We ran r2SCAN+rVV10 on cadmium zinc selenide (Cd3ZnSe4) in P-43m and found that its formation energy is -0.7 eV/atom.
We ran r2SCAN+U on 1:2 ordered perovskite barium nickel niobate and found that its heat capacity per unit mass at room temperature is 0.388 J g⁻¹ K⁻¹.
When C12H14N2O3S in P-1 is calculated with r2SCAN+rVV10, the K/G is 2.41, the longitudinal sound velocity is 3.71 km/s, the transverse wave speed c_T is 1.92 km/s, the average speed of sound is 2.14 km/s, the Debye temperature θ_D is 305 K and the κ_min is 0.96 W/m-K.
When the (10-10) surface of PdAgSn2 in P-3m1 (10.8 Å film) is calculated with hybrid DFT (HSE06), the workfunction is 4.2 eV.
When Y3Mg2Ir2PdZn in Amm2 is calculated with DFT (r2SCAN), the computed E_gap is 0.0 eV.
We ran hybrid DFT (HSE06) on the (C_N–O_N) defect complex in aluminium nitride (AlN) and found that its (+/2+) CTL above the VBM is 0.22 eV, its (+/2+) CTL below the CBM is 5.38 eV, its (0/+) CTL above the VBM is 1.14 eV, its (0/+) CTL below the CBM is 4.46 eV, its (2-/0) CTL above the VBM is 5.56 eV and its (2-/0) CTL below the CBM is 0.03 eV.
When a film of Co on 6H-SiC (0001) is calculated with r2SCAN with HSE06 band edges (remark: this method failed its lab check), the n-type Schottky barrier is 1.33 eV and the p-type Schottky barrier is 1.58 eV. In the lab, Co on SiC (6H) shows a Schottky barrier for electrons of 1.39 eV (300 K, n-type, linear fit in T, C-V).
When holes in Li2HfO3 in C2/c is calculated with r2SCAN + SOC, the thermopower at 600 K for a doping level of 1e+18 cm⁻³ is 769 uV/K, the thermopower at 600 K for a doping level of 1e+19 cm⁻³ is 571 uV/K, the thermopower at 600 K for a doping level of 1e+20 cm⁻³ is 378 uV/K and the thermopower at 600 K for a doping level of 1e+21 cm⁻³ is 211 uV/K.
When HfPd2Au2 intermetallic in C2/m is calculated with DFT (r2SCAN), the mean Bader atomic volume of hafnium is 12.5 Å^3, the mean Bader atomic volume of palladium is 16.7 Å^3 and the mean Bader atomic volume of gold is 18.9 Å^3.
We ran DFT (r2SCAN) on ScPd8Cu2 intermetallic in C2/m and found that its abs(C_Q) for Cu is 3.22 MHz and its position of the highest-frequency peak in the copper NQR spectrum is 1.72 MHz.
We ran r2SCAN+D3(BJ) on an isolated sheet of Nb2CSTe in P3m1 (number of layers: 2) and found that its ⟨d_NN⟩ is 2.407 angstrom, its distance between the outermost atomic planes is 15.13 angstrom and its average interlayer distance d is 9.152 angstrom.
We ran DFT (r2SCAN) on Pt6ZnGa intermetallic in P4/mmm and found that its abs(C_Q) for Ga is 0.696 MHz and its position of the highest-frequency peak in the gallium NQR spectrum is 0.348 MHz.
When RbAl3GeSb2 in Ama2 is calculated with hybrid DFT (HSE06), the computed minimum direct energy gap is 0.57 eV, the computed fundamental gap including spin–orbit effects is 0.26 eV, the density ρ is 3.83 g/cm3 and the energy relative to competing phases is 33 meV atom⁻¹.
When TaNbRu2 intermetallic in P4/mmm is calculated with WC, the N(E) within ~0.2 eV of E_F is 0.845 states/eV per atom and the average band velocity magnitude at E_F is 4.136 10⁵ m/s.
When Ho2S3 in Pnma is calculated with hybrid DFT (HSE06) (remark: 4f levels left out), the computed minimum direct energy gap is 1.35 eV. When Ho2S3 (monoclinic, P21/m) is measured, the band gap is 2.58 eV.
When calcium iron nickel silicide (CaFeNiSi2) in I-4m2 is calculated with DFT (r2SCAN), the elastic constant C11 is 184 GPa, the elastic constant C12 is 37.2 GPa, the elastic constant C13 is 68.8 GPa, the elastic constant C33 is 155 GPa, the elastic constant C44 is 73.0 GPa and the elastic constant C66 is 52.2 GPa.
We ran DFT (r2SCAN) on YPt3Ga2 intermetallic in P6/mmm and found that its resistivity–mean free path product along the worst axis is 26.9 ×10⁻¹⁶ Ω m².
We ran HSE06 + SOC on the interface of Al0.3125In0.6875P with Ge grown on Ge(110) (remark: this method failed a lab check: barrier for electrons) and found that its band offset CBM(Ge) − CBM(In0.6875Al0.3125P) is -0.226 eV.
We ran r2SCAN + SOC on TiSe5 in Cmcm (remark: The undoped crystal's own electrons and holes change the coefficient by 10 μV/K or more up to 10¹⁹ per cm³ at 300 K, up to 10¹⁹ at 600 K and up to 10²⁰ at 900 K, and the second set's often at heavier doping and lower temperature too. Those values, of which some even have their sign reversed, hang on the gap, and on giving electrons and holes the same relaxation time. r2SCAN usually makes a gap too narrow) and found that its intrinsic electron or hole concentration at room temperature is 1.9e+18 cm⁻³, its intrinsic electron or hole concentration at 600 K is 1.7e+19 cm⁻³ and its intrinsic electron or hole concentration at 900 K is 4.7e+19 cm⁻³.
When the Au_Pt defect in C15 YbPt2 (1 of 16 replaced) is calculated with DFT (r2SCAN) (remark: doubtful), the N(E) within ~0.4 eV of E_F is 4.499 states/eV per atom.
When TePBr in P3m1 is calculated with HSE06+D3(BJ), the min. optical phonon freq. at Γ (imag. as negative) is 81.34 cm-1.
When RuCo2NiAl2 intermetallic in P3m1 is calculated with DFT (LDA) (remark: doubtful), the formation energy is -0.3 eV/atom.
When lithium lutetium selenide (LiLuSe2) in R-3m is calculated with DFT (r2SCAN), the E_hull is 0.0 meV atom⁻¹, the cohesive energy is 4.65 eV/atom and the density ρ is 6.36 g/cm3.
We ran r2SCAN+rVV10 on Cs2ThBr4F2 in C2/m and found that its Th–F nearest-neighbor distance is 2.14 angstrom, its Th–Br nearest-neighbor distance is 2.89 angstrom and its Cs–F nearest-neighbor distance is 3.02 angstrom.